DFT results

Crystal; Space group; Method; Mean Bader charge on tantalum atoms [e]; Mean Bader charge on chromium atoms [e]; Mean Bader charge on aluminum atoms [e]
Al1 Cr3 Ta2; R-3m; r²SCAN; 0.52; -0.75; 1.23